Calculated properties

When Si vacancy in 8H-SiC (P63mc) (site 2b at 1/3 2/3 0.12, in the growth that favours it most) is calculated with r2SCAN with HSE06 band edges, the formation energy with Fermi level in mid gap is 5.74 eV.
We ran r2SCAN with HSE06 band edges on V_Mg in collinsite (Ca2Mg(PO4)2·2H2O) (in the growth that favours it most) (remark: further charges may be stable) and found that its formation energy with Fermi level in mid gap is -0.32 eV.
When Sn on In's site in wolframite-type InVO4 (P2/c) (in the growth that favours it most) is calculated with r2SCAN with HSE06 band edges (remark: further charges may be stable), the formation energy with Fermi level in mid gap is -0.62 eV.
We ran r2SCAN+rVV10 with HSE06 band edges on Ni_Sn in SnZnBaS4 (#43) (site 16b at 0.07 0.38 0.29, in the growth that favours it most) (remark: further charges may be stable) and found that its formation energy with Fermi level in mid gap is 1.60 eV.
We ran r2SCAN with HSE06 band edges on a substitutional Tm impurity at the K site in KTP-type potassium germanyl phosphate (at (0.12, 0.78, 0.25) on Wyckoff site 4a, growth optimized to form this defect) (remark: further charges may be stable) and found that its formation energy with Fermi level in mid gap is 2.35 eV.
When Sr vacancy in Sr3B6O11F2 (P21) (site 2a at 0.44 0.64 0.47, in the growth that favours it most) is calculated with r2SCAN with HSE06 band edges, the formation energy with Fermi level in mid gap is 0.90 eV.
We ran r2SCAN with HSE06 band edges on V_Ti in TiSi2O6 (#15) (in the growth that favours it most) (remark: further charges may be stable) and found that its formation energy with Fermi level in mid gap is 6.01 eV.
We ran r2SCAN+rVV10 with HSE06 band edges on V_Te in HgAg2GeTe3Se (#8) (site 2a at 0.67 0 0.21, in the growth that favours it most) (remark: further charges may be stable) and found that its formation energy with Fermi level in mid gap is 1.28 eV.